DFT results

At the r2SCAN+rVV10 level, zinc-blende BN(110)/trigonal GeO₂(101̄1) shows a shortest nearest-neighbour distance across the interface of 1.43 Å.

At the r2SCAN meta-GGA level, YScO₂Te (space group P2₁/m) shows a second-order elastic constant C44 of 74.9 GPa, a second-order elastic constant C55 of 38.5 GPa, a second-order elastic constant C66 of 13.6 GPa, a second-order elastic constant C15 of 9.3 GPa, a second-order elastic constant C25 of 7.3 GPa and a second-order elastic constant C35 of -4.8 GPa.

At the r2SCAN and r2SCAN+rVV10 level, LaCuMgTe₃ (space group P2₁/m) shows a static ε_r of 19.

At the r2SCAN meta-GGA level, HfV₂B₄ (space group Immm) shows an atomic volume of 9 A^3/atom.

At the r2SCAN+rVV10 level, BaThTe₄ (space group C2/m) shows an average atomic basin volume of barium from Bader analysis of 28.0 Å3, an average atomic basin volume of thorium from Bader analysis of 23.4 Å3 and an average atomic basin volume of tellurium from Bader analysis of 40.1 Å3.

According to r2SCAN with spin–orbit coupling, CB electrons in Tl₂ZrS₃ (space group P2₁/m) (remark: The undoped crystal's own electrons and holes change the coefficient by 10 μV/K or more up to 10¹⁸ per cm³ at 900 K, and the second set's often at heavier doping and lower temperature too. Those values hang on the gap, and on giving electrons and holes the same relaxation time. r2SCAN usually makes a gap too narrow. HSE06 gives these bands a gap of 1.31 eV) has a 600 K Seebeck coefficient when doped to 1e+18 carriers per cubic centimeter of -696 μV/K, a 600 K Seebeck coefficient when doped to 1e+19 carriers per cubic centimeter of -497 μV/K, a 600 K Seebeck coefficient when doped to 1e+20 carriers per cubic centimeter of -300 μV/K and a 600 K Seebeck coefficient when doped to 1e+21 carriers per cubic centimeter of -115 μV/K.

According to r2SCAN+U+rVV10, TlHg2MnCl8 (space group P-1) has a minimum manganese–chlorine bond distance d_min of 2.26 Å, a minimum mercury–chlorine bond distance d_min of 2.48 Å and a minimum thallium–chlorine bond distance d_min of 3.23 Å.

At the r2SCAN meta-GGA level, Ag hopping between interstitial positions in rutile germania (space group P4₂/mnm) (+1 charge state) shows a migration barrier along [0 0 1] of 0.16 eV and an upper bound on the 3D migration barrier of 1.57 eV.

According to r2SCAN+U shifted to the HSE06 gap, Na₂Fe(AsO₄)(CO₃) (space group P2₁/m) has a principal refractive index at 589 nm approximately along b* of 1.67, a refractive index at 589 nm nearly normal to the bc plane of 1.68 and a n(589 nm) at 5° from c of 1.79.

At the HSE06 hybrid DFT level, C6H9BrN2O6P2 (space group P-1) shows a calculated bandgap energy of 3.7 eV.

At the r2SCAN+U+rVV10 level, KZnCrCl6 (space group P-31c) shows a m_n* parallel to the (001) plane of 16 m_e.

At the r2SCAN+rVV10 with HSE06 band edges level, Pd(111) on top of rhombohedral perovskite-structured LaAlO₃(101̄4) shows a Schottky barrier Φ_n of 2.17 eV.